BaSc₂Te₄ in Pnma; r2SCAN+rVV10; per-atom electron population of the occupied Ba(5p) states: 6.0; occupied Ba 5p band center relative to the valence band maximum: -13.45 eV; per-atom electron population of the occupied Sc(3d) states: 1.6; per-atom electron population of the occupied Te(5s) states: 1.8; occupied Te 5s band center relative to the valence band maximum: -10.67 eV; per-atom electron population of the occupied Te(5p) states: 4.9
Ge₃La₂Ni in P6/mmm; r2SCAN; per-atom electron population of the occupied Ge(4s) states: 1.3; band center ε_4s − E_F of occupied Ge states: -8.87 eV; per-atom electron population of the occupied Ge(4p) states: 2.9; band center ε_4p − E_F of occupied Ge states: -2.90 eV
CuSe₂Zn in Cm; r2SCAN; per-atom electron population of the occupied Cu(3d) states: 9.6; band center ε_3d − E_F of occupied Cu states: -2.34 eV; per-atom electron population of the occupied Zn(3d) states: 10; band center ε_3d − E_F of occupied Zn states: -6.65 eV; per-atom electron population of the occupied Se(4p) states: 4.9; band center ε_4p − E_F of occupied Se states: -2.86 eV
CsN₇P₄ in Pnma; r2SCAN; per-atom electron population of the occupied Cs(5p) states: 6.0; occupied Cs 5p band center relative to the valence band maximum: -6.52 eV; per-atom electron population of the occupied P(3p) states: 1.5; occupied P 3p band center relative to the valence band maximum: -7.35 eV; per-atom electron population of the occupied N(2p) states: 4.3; occupied N 2p band center relative to the valence band maximum: -3.91 eV
Au₅Mg₃ in P4/mmm; r2SCAN; per-atom electron population of the occupied Au(5d) states: 9.8; band center ε_5d − E_F of occupied Au states: -4.71 eV
MgHg4Se5 in P3m1; r2SCAN+rVV10; per-atom electron population of the occupied Hg(5d) states: 10; band center ε_5d − E_F of occupied Hg states: -6.67 eV; per-atom electron population of the occupied Se(4p) states: 5.1; band center ε_4p − E_F of occupied Se states: -2.54 eV
LiBeAs in P4/nmm; r2SCAN; per-atom electron population of the occupied As(4s) states: 1.4; occupied As 4s band center relative to the valence band maximum: -10.84 eV; per-atom electron population of the occupied As(4p) states: 4.0; occupied As 4p band center relative to the valence band maximum: -3.13 eV
C₃Gd₂Mo₂ in C2/m; r2SCAN; per-atom electron population of the occupied Gd(5d) states: 2.1; per-atom electron population of the occupied Gd(4f) states: 7.0; band center ε_4f − E_F of occupied Gd states: -4.47 eV; per-atom electron population of the occupied Mo(4d) states: 4.9; band center ε_4d − E_F of occupied Mo states: -3.01 eV; per-atom electron population of the occupied C(2p) states: 3.1
Eu₃Ge₄Ir₄ in I4̄3m; r2SCAN; per-atom electron population of the occupied Eu(5d) states: 1.7; band center ε_5d − E_F of occupied Eu states: -3.34 eV; per-atom electron population of the occupied Eu(4f) states: 6.8; band center ε_4f − E_F of occupied Eu states: -0.34 eV; per-atom electron population of the occupied Ir(5d) states: 8.0; band center ε_5d − E_F of occupied Ir states: -3.08 eV
GePdTm in Imm2; r2SCAN; per-atom electron population of the occupied Ge(4p) states: 3.1; band center ε_4p − E_F of occupied Ge states: -3.05 eV
C₂₀H₁₈FeO in P2₁; r2SCAN+rVV10; per-atom electron population of the occupied Fe(3d) states: 6.7; occupied Fe 3d band center relative to the valence band maximum: -0.59 eV; per-atom electron population of the occupied H(1s) states: 0.7; occupied H 1s band center relative to the valence band maximum: -6.95 eV; per-atom electron population of the occupied C(2p) states: 2.8; occupied C 2p band center relative to the valence band maximum: -5.46 eV
C₃Ge₃Nb₂Zr₄ in C2/c; r2SCAN; per-atom electron population of the occupied Zr(4d) states: 3.0; band center ε_4d − E_F of occupied Zr states: -3.07 eV; per-atom electron population of the occupied Nb(4d) states: 4.1; band center ε_4d − E_F of occupied Nb states: -3.23 eV; per-atom electron population of the occupied Ge(4s) states: 1.4; band center ε_4s − E_F of occupied Ge states: -8.86 eV
Cs2Er2US6 in C2/m; r2SCAN+rVV10; per-atom electron population of the occupied S(3p) states: 4.8; occupied S 3p band center relative to the valence band maximum: -2.69 eV
Cl₂O₂W in Pmc2₁; r2SCAN+rVV10; per-atom electron population of the occupied W(5d) states: 3.2; occupied W 5d band center relative to the valence band maximum: -3.97 eV; per-atom electron population of the occupied O(2p) states: 4.7; occupied O 2p band center relative to the valence band maximum: -3.16 eV; per-atom electron population of the occupied Cl(3p) states: 5.3; occupied Cl 3p band center relative to the valence band maximum: -1.08 eV
O₈Pt₄Rb in R3̄m; r2SCAN; per-atom electron population of the occupied Rb(4p) states: 6.0; band center ε_4p − E_F of occupied Rb states: -11.81 eV; per-atom electron population of the occupied Pt(5d) states: 7.8; band center ε_5d − E_F of occupied Pt states: -5.25 eV; per-atom electron population of the occupied O(2p) states: 4.8; band center ε_2p − E_F of occupied O states: -6.00 eV
Fe4NiGe2 in R-3m; r2SCAN; per-atom electron population of the occupied Ge(4p) states: 3.2; band center ε_4p − E_F of occupied Ge states: -4.64 eV
Cs₂F₆LiTl in Fm3̄m; r2SCAN; per-atom electron population of the occupied F(2p) states: 5.7; occupied F 2p band center relative to the valence band maximum: -0.87 eV
K₂PaScTe₄ in P2/m; r2SCAN+rVV10; per-atom electron population of the occupied K(3p) states: 6.0; band center ε_3p − E_F of occupied K states: -15.32 eV; per-atom electron population of the occupied Sc(3d) states: 1.7; band center ε_3d − E_F of occupied Sc states: -2.91 eV; per-atom electron population of the occupied Pa(6d) states: 2.6; per-atom electron population of the occupied Pa(5f) states: 1.9
NaCl-type DySe; r2SCAN; per-atom electron population of the occupied Dy(5d) states: 2.3; per-atom electron population of the occupied Se(4p) states: 4.5; band center ε_4p − E_F of occupied Se states: -5.37 eV
Al₂Pd₂Zn in P4/mbm; r2SCAN; per-atom electron population of the occupied Pd(4d) states: 9.4; band center ε_4d − E_F of occupied Pd states: -4.29 eV; per-atom electron population of the occupied Zn(3d) states: 10; band center ε_3d − E_F of occupied Zn states: -7.80 eV; per-atom electron population of the occupied Al(3p) states: 2.4; band center ε_3p − E_F of occupied Al states: -4.05 eV
EuGa2(SeO3)4 in P2/m; r2SCAN; per-atom electron population of the occupied Ga(4p) states: 0.7; occupied Ga 4p band center relative to the valence band maximum: -8.50 eV; per-atom electron population of the occupied Se(4p) states: 2.1; occupied Se 4p band center relative to the valence band maximum: -8.66 eV; per-atom electron population of the occupied O(2p) states: 4.7; occupied O 2p band center relative to the valence band maximum: -6.55 eV
Br₃Cs₂Cu in C2/c; r2SCAN+rVV10; per-atom electron population of the occupied Cs(5p) states: 6.0; occupied Cs 5p band center relative to the valence band maximum: -8.27 eV; per-atom electron population of the occupied Cu(3d) states: 9.9; occupied Cu 3d band center relative to the valence band maximum: -0.77 eV; per-atom electron population of the occupied Br(4p) states: 5.7; occupied Br 4p band center relative to the valence band maximum: -2.86 eV
AlGaPt₂Sr₂ in Ibam; r2SCAN; per-atom electron population of the occupied Pt(5d) states: 9.2; band center ε_5d − E_F of occupied Pt states: -3.49 eV; per-atom electron population of the occupied Ga(4s) states: 1.4; band center ε_4s − E_F of occupied Ga states: -6.42 eV; per-atom electron population of the occupied Ga(4p) states: 2.3; band center ε_4p − E_F of occupied Ga states: -3.36 eV
EuPdGa3 in Cmcm; r2SCAN; per-atom electron population of the occupied Ga(4s) states: 1.0; band center ε_4s − E_F of occupied Ga states: -6.43 eV; per-atom electron population of the occupied Ga(4p) states: 2.0; band center ε_4p − E_F of occupied Ga states: -3.14 eV